Calculated properties

According to r2SCAN+rVV10, rhombohedral intermetallic BaCaIrGa [R3m, rhombohedral] has a repeat distance per layer in the bulk of 7.95 Å and a shortest interlayer contact of 4.64 Å.

At the r²SCAN level, rhombohedral ordered Ba$_{0.5}$Sr$_{0.5}$F [R$\bar{3}$m, rhombohedral] (+3% biaxial strain in the (0001) plane, other dimensions held) (remark: without LO-TO splitting) shows a maximum zone-center phonon frequency (no LO-TO splitting) of 271 cm-1.

According to r2SCAN + spin-orbit coupling, tetragonal intermetallic CoNi$_{4}$Rh$_{4}$ [I4/mmm, tetragonal] has a spin-only saturation magnetization μ₀M_s of 0.91 T.

At the SevenNet-l3i5 (machine-learned potential) level, Co3CuInSb [P3m1] shows an enthalpy of formation of 0.08 eV/atom.

At the HSE06 level, tetragonal barium vanadium oxide (Ba$_{2}$VO$_{4}$) [I4/mmm, tetragonal] (+3% biaxial strain in the (100) plane) shows a cell volume per atom of 15.7 Å³ per atom.

According to r²SCAN, the (110) surface of CdZnTe2 [Pmc21] (7.7 Å film) has a surface energy γ of 0.24 J/m^2.

According to r²SCAN, tetragonal intermetallic La$_{4}$Ag$_{3}$Sn [I4/mmm, tetragonal] has a Curie point temperature of 33 K, a mean-field transition temperature T$_{MF}$ of 42 K, a Curie-Weiss temperature θ$_{CW}$ of 42 K and a magnon bandwidth of 216 meV.

At the r2SCAN+SOC level, a tetragonal intermetallic Ta$_{5}$W(110) slab [P4/mmm, tetragonal] (4.6 Å film) shows a surface energy γ of 2.75 J/m^2.